Simulation summary

| Formula | Functional | Remark | Valence offset (film less substrate) [eV] | Conduction offset (film less substrate) [eV] | measured |
|---|---|---|---|---|---|
| R3m Ga₃PO₇(112̄0) on a 4H silicon carbide (101̄0) substrate | r2SCAN+rVV10 with HSE06 band edges | - | -3.27 | -0.944 | - |
| Fm3̄m sodium fluoride (100) on a R3̄c gallium fluoride (011̄2) substrate | r2SCAN+rVV10 with HSE06 band edges | - | 4.95 | 6.03 | - |
| I-42d ZnGeAs2(110) on P-4m2 AlGaAs2(100) [zincblende (110)] | r2SCAN+rVV10 with HSE06 band edges | not checked against measurements | 0.38 | -0.35 | - |
| P-4m2 InGaSb2(001) [zincblende (100)] on F-43m CdSe(100), fit 3 | r2SCAN+rVV10 with dielectric-dependent hybrid r2SCAN band edges | not checked against measurements | 1.49 | -0.21 | - |
| Fm3̄m lead selenide (100) on a P4/nmm AgLaOS(001) substrate | r2SCAN+rVV10 with HSE06 band edges | - | 0.100 | -1.98 | - |
| F4̄3m cadmium selenide (110) on a Pm3̄m barium stannate (100) substrate | r2SCAN+rVV10 with HSE06 band edges | - | 2.00 | 0.81 | - |
| Pca2₁ Bi₂MoO₆(110) on a Pnma cesium sulfide (001) substrate | r2SCAN+rVV10 with HSE06 band edges | - | -1.45 | -1.62 | - |
| Pm3̄m strontium titanate (100) on an I4/m barium calcium tungstate (110) substrate | r2SCAN+rVV10 with HSE06 band edges | - | 0.43 | -0.48 | - |
| F4̄3m aluminum arsenide (110) on a P4mm barium titanate (110) substrate | r2SCAN+rVV10 with HSE06 band edges | - | 3.26 | 1.95 | - |
| Cmcm BaPdS₂(010) on a P2₁/c strontium metaniobate (101) substrate | r2SCAN+rVV10 with HSE06 band edges | - | 3.03 | -0.28 | - |
| F4̄3m indium arsenide (110) on a P6₃mc beryllium oxide (101̄0) substrate, fit 2 | r2SCAN+rVV10 with HSE06 band edges | - | 3.54 | -5.76 | - |
| Ibam Ba2ZnAs2(010) on P-4m2 AlInP2(100) [zincblende (110)] | r2SCAN+rVV10 with HSE06 band edges | - | 0.64 | -0.43 | - |
| Fm3̄m strontium chloride (110) on a P4₁2₁2 tellurium dioxide (110) substrate | r2SCAN+rVV10 with HSE06 band edges | - | -0.457 | 2.07 | - |
| P3₁21 barium zincate (101̄0) on a R3̄m KHoS₂(0001) substrate | r2SCAN+rVV10 with HSE06 band edges | 4f levels left out | -0.66 | 0.14 | - |
| P-62m SrP(10-10) on I4/mmm Ca4P2O(110) | r2SCAN+rVV10 with HSE06 band edges | - | 0.371 | -0.528 | - |
| F4̄3m HfPdSn(100) on a P2₁/c lanthanum oxyorthosilicate (010) substrate | r2SCAN+rVV10 with HSE06 band edges | - | 3.68 | -1.98 | - |
| I4/mcm cesium azide (112) on a P3̄m1 erbium oxyselenide (011̄1) substrate | r2SCAN+rVV10 with HSE06 band edges | 4f levels left out | -1.96 | 0.47 | - |
| P6₃/mmc gallium(II) sulfide (0001) on a P6₃/m lanthanum bromide (101̄0) substrate | r2SCAN+rVV10 with HSE06 band edges | - | 1.65 | -0.471 | - |
| Pna21 CdP2(100) on P3121 Te(10-10) | r2SCAN+rVV10 with HSE06 band edges | - | -0.25 | 1.46 | Te on CdP2: Schottky barrier for electrons = 1.2 eV (single crystal, 2e+16 carriers per cm³, n-type, metal deposited in vacuum, cleaved surface) |
| I4̄2d silver indium sulfide (110) on a P4̄m2 InGaAs₂(112) [zincblende (110)] substrate, fit 2 | r2SCAN+rVV10 with HSE06 band edges | not checked against measurements | -0.95 | -0.06 | - |
| Cmc21 Sr2Nb2O7(010) on F-43m ZnSe(110) | r2SCAN+rVV10 with HSE06 band edges | - | -2.95 | -1.24 | - |
| P6₃/mmc molybdenum diselenide (0001) on a Cmcm BaPdS₂(010) substrate | r2SCAN+rVV10 with HSE06 band edges | - | -0.38 | -0.19 | - |
| Fm-3m BaSe(100) on I4/mmm SrO2(001) | r2SCAN+rVV10 with HSE06 band edges | - | 1.28 | -0.761 | - |
| P-43m Cu3NbS4(100) on P4mm BaTiO3(100) | r2SCAN+rVV10 with HSE06 band edges | - | 1.08 | 0.373 | - |